Calculated properties

Formula & Space group & Functional & Result \\
\hline
tetragonal Pd$_{2}$AgAl & P4/mmm, #123 & r2SCAN & unscreened Drude ħω_p 6.93 eV; minimum unscreened ħω_p over polarizations 6.36 eV; plasmonic quality factor −ε$_{1}$/ε$_{2}$ at 633 nm 1.0; solar absorptance α$_{s}$ (opaque) 30 %; visible light transmittance of a 10 nm film 39 %; spectral width of the hyperbolic regime 0.00 eV \\
orthorhombic BaSrMg$_{6}$ & Amm2, #38 & r2SCAN & unscreened Drude ħω_p 3.40 eV; minimum unscreened ħω_p over polarizations 3.30 eV; position of the lowest plasmon resonance 9.23 eV; plasmonic quality factor −ε$_{1}$/ε$_{2}$ at 633 nm 1.8; solar absorptance α$_{s}$ (opaque) 25 %; visible light transmittance of a 10 nm film 44 % \\
orthorhombic NiPtGe$_{2}$ & Pmc2$_{1}$, #26 & r2SCAN & unscreened Drude ħω_p 4.34 eV; minimum unscreened ħω_p over polarizations 3.38 eV; position of the lowest plasmon resonance 18.95 eV; solar absorptance α$_{s}$ (opaque) 44 %; visible light transmittance of a 10 nm film 21 %; spectral width of the hyperbolic regime 0.00 eV \\
Ag5AuZn4 & C2/m & r2SCAN & unscreened Drude ħω_p 6.16 eV; minimum unscreened ħω_p over polarizations 5.77 eV; plasmonic quality factor −ε$_{1}$/ε$_{2}$ at 633 nm 1.2; solar absorptance α$_{s}$ (opaque) 21 %; visible light transmittance of a 10 nm film 24 %; spectral width of the hyperbolic regime 0.00 eV \\
tetragonal BaTa$_{2}$Nb$_{2}$O$_{6}$ & P4/mmm, #123 & r2SCAN & unscreened Drude ħω_p 3.30 eV; minimum unscreened ħω_p over polarizations 2.97 eV; position of the lowest plasmon resonance 13.73 eV; solar absorptance α$_{s}$ (opaque) 62 %; visible light transmittance of a 10 nm film 34 %; spectral width of the hyperbolic regime 0.00 eV \\
monoclinic Hf$_{2}$RhGa$_{2}$ & C2/m, #12 & r2SCAN & unscreened Drude ħω_p 3.26 eV; minimum unscreened ħω_p over polarizations 2.48 eV; position of the lowest plasmon resonance 16.68 eV; plasmonic quality factor −ε$_{1}$/ε$_{2}$ at 633 nm 0.21; solar absorptance α$_{s}$ (opaque) 42 %; visible light transmittance of a 10 nm film 28 % \\
orthorhombic V$_{7}$Ga$_{3}$H$_{2}$ & Cmmm, #65 & r2SCAN & unscreened Drude ħω_p 2.86 eV; minimum unscreened ħω_p over polarizations 2.33 eV; position of the lowest plasmon resonance 19.65 eV; plasmonic quality factor −ε$_{1}$/ε$_{2}$ at 633 nm 0.10; solar absorptance α$_{s}$ (opaque) 40 %; visible light transmittance of a 10 nm film 20 % \\
Ni5AgGa4 & P4/mmm & r2SCAN & unscreened Drude ħω_p 6.19 eV; minimum unscreened ħω_p over polarizations 5.91 eV; position of the lowest plasmon resonance 14.38 eV; plasmonic quality factor −ε$_{1}$/ε$_{2}$ at 633 nm 0.50; solar absorptance α$_{s}$ (opaque) 38 %; visible light transmittance of a 10 nm film 39 % \\
tetragonal LaTaNbIr$_{2}$ & I-4m2, #119 & r2SCAN & unscreened Drude ħω_p 4.49 eV; minimum unscreened ħω_p over polarizations 3.47 eV; position of the lowest plasmon resonance 13.51 eV; solar absorptance α$_{s}$ (opaque) 47 %; visible light transmittance of a 10 nm film 21 %; spectral width of the hyperbolic regime 0.00 eV \\
tetragonal Ba$_{2}$ZnIn$_{3}$Ga$_{4}$ & P-4m2, #115 & r2SCAN & unscreened Drude ħω_p 4.09 eV; minimum unscreened ħω_p over polarizations 2.97 eV; position of the lowest plasmon resonance 11.23 eV; plasmonic quality factor −ε$_{1}$/ε$_{2}$ at 633 nm 0.04; solar absorptance α$_{s}$ (opaque) 39 %; visible light transmittance of a 10 nm film 18 % \\
tetragonal CaLa$_{3}$Cu$_{4}$ & P4/mmm, #123 & r2SCAN & unscreened Drude ħω_p 4.05 eV; minimum unscreened ħω_p over polarizations 3.97 eV; position of the lowest plasmon resonance 11.32 eV; plasmonic quality factor −ε$_{1}$/ε$_{2}$ at 633 nm 0.06; solar absorptance α$_{s}$ (opaque) 40 %; visible light transmittance of a 10 nm film 31 % \\
rhombohedral Y$_{8}$Bi$_{3}$Te$_{4}$Se & R-3m, #166 & r2SCAN+rVV10 & unscreened Drude ħω_p 3.19 eV; minimum unscreened ħω_p over polarizations 3.11 eV; position of the lowest plasmon resonance 15.56 eV; solar absorptance α$_{s}$ (opaque) 58 %; visible light transmittance of a 10 nm film 51 %; spectral width of the hyperbolic regime 0.00 eV \\